DFT results

1. Cr2Ir in Cmcm: MACE-MPA-0 (machine-learned potential) unit cell volume 154.9 Å³, number of atoms in the cell 12
2. Au2Al3 in R-3m, #166: r²SCAN unit cell volume (hexagonal axes, Z = 6) 561.9 Å³